Calculated properties

When HfZnAl2 [Cmcm] is calculated with r2SCAN, with independent particles, the k_film(248 nm) is 3.13 and the 248 nm refractive index (RI) of the film is 1.69.
When orthorhombic YIrSi [Pnma, no. 62] is calculated with r2SCAN, with independent particles, the k_film(248 nm) is 1.96 and the 248 nm refractive index (RI) of the film is 2.23.